Simulation summary

r²SCAN+D3(BJ) run on PtNb2S6 [#12], pressurized to 4.5 GPa finished: cell length a = 11.21 Å, unit-cell parameter b = 3.228 Å, lattice constant c = 9.629 Å, ρ_calc = 5.970 g cm⁻³, avg. NN distance rNN = 2.381 Å, shortest Pt–neighbor distance in the first coordination shell = 2.311 Å
HISS run on Hf5Fe4Ga [#123] finished: calculated band gap = 0.00 eV
r2SCAN run on TlMnTeO6 [#149] finished: formation energy = -1.31 eV atom⁻¹
r2SCAN run on Pt8Al [#139] finished: DOS at EF = 0.96 per eV per atom
r2SCAN run on ZrNb2C2 [#71], (0 0 1) surface, terminated by half a plane of Zr, with C beneath finished: Δz of surface Zr (positive away from the slab center) = -0.19 Å
r²SCAN+rVV10 with HSE06 band edges run on AgInGeTe4 [I-4], Te vacancy finished: ZPL energy for hole capture by the -1 charge state = 0.79 eV, Franck–Condon shift for hole capture at charge -1 = 0.18 eV, average phonon energy for hole capture in charge state -1 = 12 meV, lower bound to the Huang-Rhys S factor for hole capture at a centre in charge state -1 = 15.2, classical barrier height Eb for nonradiative h⁺ capture at q = -1 = 0.51 eV, vertical emission energy for radiative hole capture by the -1 state = 0.61 eV
HISS+SOC run on TaVN2 [#25] finished: calculated band gap = 0.00 eV
r²SCAN shifted to the HSE06 gap run on Li8P2Se [#71] finished: calculated optical absorption onset relative to Eg = 0.76 eV, direct absorption edge (α = 10 μm⁻¹) = 3.81 eV, α at 589 nm (direct transitions only) = 0.00 per μm, photovoltaic efficiency limit of a 0.5 μm film from direct optical transitions = 4.5 %
r²SCAN+rVV10 run on CuSnOS [P4/nmm], 119Sn Mössbauer spectrum finished: Sn isomer shift relative to CaSnO3 or SnO2 = 2.61 mm/s, Sn quadrupole splitting = 2.13 mm/s, Vzz(Sn) = -25.7 ×10²¹ V/m², electric field gradient asymmetry η at the tin nucleus = 0.00
r²SCAN+U+rVV10 run on Rb2FeBr4 [#2] finished: effective hole mass along a direction 6 degrees from the crystallographic b axis = 23 m0
r2SCAN run on Ba2Sr5Ca5 [C2/m] finished: second-order elastic constant C46 = 0.1 GPa
r2SCAN run on KCeCu2P2 [#164] finished: L* (CIELAB colour) = 67, redness (a*) = 2, yellowness (b*) = 4, C* value in CIELAB color space = 4